DFT results

Calculations on SrLaCo2Si2 in No. 99 with r2SCAN yield an imaginary part of the interband dielectric function at 0.5 eV of 56, an imaginary part of the interband dielectric function at 0.75 eV of 35, an imaginary part of the interband dielectric function at 1 eV of 27, an imaginary part of the interband dielectric function at 1.25 eV of 21, an imaginary part of the interband dielectric function at 1.5 eV of 19 and an imaginary part of the interband dielectric function at 2 eV of 15. Calculations on LaNiCu in C2/m with r2SCAN yield an imaginary part of the interband dielectric function at 0.5 eV of 74, an imaginary part of the interband dielectric function at 0.75 eV of 49, an imaginary part of the interband dielectric function at 1 eV of 31, an imaginary part of the interband dielectric function at 1.25 eV of 28, an imaginary part of the interband dielectric function at 1.5 eV of 23 and an imaginary part of the interband dielectric function at 2 eV of 20. With r2SCAN, we obtain for ordered Hf0.5Zr2.5C2 in No. 12 an imaginary part of the interband dielectric function at 0.5 eV of 46, an imaginary part of the interband dielectric function at 0.75 eV of 35, an imaginary part of the interband dielectric function at 1 eV of 28, an imaginary part of the interband dielectric function at 1.25 eV of 26, an imaginary part of the interband dielectric function at 1.5 eV of 22 and an imaginary part of the interband dielectric function at 2 eV of 12. Calculations on SrMgInGe2 in I-4m2 with r2SCAN yield an imaginary part of the interband dielectric function at 0.5 eV of 25, an imaginary part of the interband dielectric function at 0.75 eV of 17, an imaginary part of the interband dielectric function at 1 eV of 12, an imaginary part of the interband dielectric function at 1.25 eV of 13, an imaginary part of the interband dielectric function at 1.5 eV of 16 and an imaginary part of the interband dielectric function at 2 eV of 17. Calculations on La2ZrIr4Ga3 in No. 115 with r2SCAN yield an imaginary part of the interband dielectric function at 3 eV of 17 and an imaginary part of the interband dielectric function at 5 eV of 9.9. With r2SCAN, we obtain for CaBi2O5 in Cmcm an imaginary part of the interband dielectric function at 0.5 eV of 5.3, an imaginary part of the interband dielectric function at 0.75 eV of 4.6, an imaginary part of the interband dielectric function at 1 eV of 2.0, an imaginary part of the interband dielectric function at 1.25 eV of 1.3, an imaginary part of the interband dielectric function at 1.5 eV of 0.73 and an imaginary part of the interband dielectric function at 2 eV of 0.21. Calculations on La2CuZn3Al4 in No. 115 with r2SCAN yield an imaginary part of the interband dielectric function at 0.5 eV of 43, an imaginary part of the interband dielectric function at 0.75 eV of 25, an imaginary part of the interband dielectric function at 1 eV of 24, an imaginary part of the interband dielectric function at 1.25 eV of 24, an imaginary part of the interband dielectric function at 1.5 eV of 25 and an imaginary part of the interband dielectric function at 2 eV of 22. Calculations on Ti6NiP2 in No. 189 with r2SCAN yield an imaginary part of the interband dielectric function at 0.5 eV of 57, an imaginary part of the interband dielectric function at 0.75 eV of 35, an imaginary part of the interband dielectric function at 1 eV of 36, an imaginary part of the interband dielectric function at 1.25 eV of 38, an imaginary part of the interband dielectric function at 1.5 eV of 33 and an imaginary part of the interband dielectric function at 2 eV of 23. With r2SCAN, we obtain for V3Cr2Ru in No. 123 an imaginary part of the interband dielectric function at 3 eV of 31 and an imaginary part of the interband dielectric function at 5 eV of 10. Calculations on Ba2BiAs2 in No. 65 with r2SCAN+rVV10 yield an imaginary part of the interband dielectric function at 3 eV of 14 and an imaginary part of the interband dielectric function at 5 eV of 6.6. With r2SCAN, we obtain for Sc4IrZn in No. 216 an imaginary part of the interband dielectric function at 3 eV of 9.0 and an imaginary part of the interband dielectric function at 5 eV of 6.8. With r2SCAN, we obtain for Er2MgGe2 in P4/mbm an imaginary part of the interband dielectric function at 0.5 eV of 16, an imaginary part of the interband dielectric function at 0.75 eV of 20, an imaginary part of the interband dielectric function at 1 eV of 18, an imaginary part of the interband dielectric function at 1.25 eV of 14, an imaginary part of the interband dielectric function at 1.5 eV of 15 and an imaginary part of the interband dielectric function at 2 eV of 19. With r2SCAN, we obtain for Mg2Rh5SiP2 in P4/mbm an imaginary part of the interband dielectric function at 0.5 eV of 51, an imaginary part of the interband dielectric function at 0.75 eV of 42, an imaginary part of the interband dielectric function at 1 eV of 33, an imaginary part of the interband dielectric function at 1.25 eV of 19, an imaginary part of the interband dielectric function at 1.5 eV of 17 and an imaginary part of the interband dielectric function at 2 eV of 13. With r2SCAN, we obtain for Sr2MgIr2 in No. 71 an imaginary part of the interband dielectric function at 0.5 eV of 33, an imaginary part of the interband dielectric function at 0.75 eV of 18, an imaginary part of the interband dielectric function at 1 eV of 13, an imaginary part of the interband dielectric function at 1.25 eV of 14, an imaginary part of the interband dielectric function at 1.5 eV of 14 and an imaginary part of the interband dielectric function at 2 eV of 13. Calculations on TaWAl6 in No. 123 with r2SCAN yield an imaginary part of the interband dielectric function at 3 eV of 25 and an imaginary part of the interband dielectric function at 5 eV of 13. With r2SCAN, we obtain for Ni3Rh2 in Immm an imaginary part of the interband dielectric function at 3 eV of 14 and an imaginary part of the interband dielectric function at 5 eV of 4.7.